Computed values

KAmHP<sub>3</sub>O<sub>10</sub> [P-1]; r²SCAN; E<sub>VBM</sub> − E<sub>VBM</sub>(opposite spin): 2.05 eV; absolute difference between majority- and minority-spin CBM energies: 2.59 eV
Mg2Sn2As3P [C2], at 600 K; r²SCAN+rVV10; lattice thermal conductivity κ<sub>L</sub> in the a direction: 5.7 W/(m·K); κ<sub>lat</sub> (b axis): 5.2 W/(m·K); κ<sub>L</sub> along c: 5.1 W/(m·K)
WSeS [P-6m2]; r²SCAN+rVV10; shear elastic modulus: 41 GPa; elastic modulus: 99 GPa
ZrTi<sub>2</sub>Ni<sub>4</sub>Sb<sub>4</sub> [I-42m], p-type transport; r²SCAN + SOC (remark: The undoped crystal's own electrons and holes change the coefficient by 10 μV/K or more up to 10¹⁸ per cm³ at 600 K and up to 10¹⁹ at 900 K, and the second set's often at heavier doping and lower temperature too. Those values, of which some even have their sign reversed, hang on the gap, and on giving electrons and holes the same relaxation time. HSE06 gives these bands a gap of 0.92 eV); Seebeck coefficient α for a doping density of 1e+18/cm³ at 300 K: 706 μV K⁻¹; Seebeck coefficient α for a doping density of 1e+19/cm³ at 300 K: 508 μV K⁻¹; Seebeck coefficient α for a doping density of 1e+20/cm³ at 300 K: 311 μV K⁻¹; Seebeck coefficient α for a doping density of 1e+21/cm³ at 300 K: 128 μV K⁻¹
AuCl<sub>3</sub> [P2<sub>1</sub>/c], biaxial ε<sub>∥</sub> = +0.75%, (001) plane; GW (G0W0 from r²SCAN); optical absorption threshold at 10 per micron: 3.530 eV; reflectance at 589 nm: 13.67 %; index of refraction n for 589 nm light: 2.173; optical extinction coefficient at a wavelength of 589 nm: 0.000; index of refraction n for 193 nm light: 1.529; optical extinction coefficient at a wavelength of 193 nm: 1.240
junction between β-(Al<sub>x</sub>Ga<sub>1−x</sub>)<sub>2</sub>O<sub>3</sub> (x = 0.375) and β-AlGaO<sub>3</sub> (substrate: β-Al<sub>0.5</sub>Ga<sub>1.5</sub>O<sub>3</sub>(001)); a dielectric-dependent hybrid + SOC (remark: this method failed a lab check: barrier for holes); valence band discontinuity ΔE<sub>v</sub> (positive if higher in β-Al<sub>0.75</sub>Ga<sub>1.25</sub>O<sub>3</sub>): 0.050 eV
Ti<sub>3</sub>V<sub>5</sub>O<sub>16</sub> [Cm]; HSE06; calculated energy gap: 2.18 eV
Sr<sub>5</sub>Ru<sub>4</sub>O<sub>15</sub> [P-3c1]; r²SCAN; energy above the ground-state hull: 0.0 meV/atom; cohesive energy of the solid: 5.28 eV atom⁻¹; theoretical density: 5.98 g/cm^3
Y<sub>3</sub>CoIn [P-1]; r²SCAN; minimum Co–Co interatomic distance: 2.28 Å; nearest-neighbour Y–Co distance: 2.73 Å; minimum In–In interatomic distance: 2.95 Å
MgReN3 [Aem2]; r²SCAN; calculated energy gap: 1.06 eV
Hf<sub>3</sub>O<sub>3</sub>N<sub>2</sub> [Cm]; r²SCAN (remark: signs depend on the cell's orientation); Pockels tensor component r<sub>23</sub> (electronic part): 0.36 pm/V; Pockels tensor component r<sub>53</sub> (electronic part): -0.67 pm/V; Pockels tensor component r<sub>11</sub> (electronic part): 0.42 pm/V; Pockels tensor component r<sub>31</sub> (electronic part): -0.65 pm/V; Pockels tensor component r<sub>42</sub> (electronic part): 0.38 pm/V; Pockels tensor component r<sub>62</sub> (electronic part): 0.41 pm/V
Cs<sub>2</sub>SnHgCl<sub>6</sub> [R-3], keeping the Cs<sub>2</sub>SnHgBr<sub>6</sub> lattice; PBEsol; lowest zone-center optical phonon frequency (negative if imaginary): -41.78 1/cm